DFT results

compound; symmetry; method; remark; result
cubic perovskite thallium manganese chloride; Pm-3m, no. 221; DFT (PBEsol); in its own antiferromagnetic order; net spin moment 0.00 μ_B/atom
stannite-type Cu2ZnSiTe4; -; r2SCAN meta-GGA; -; V/N 26.6 Å³ per atom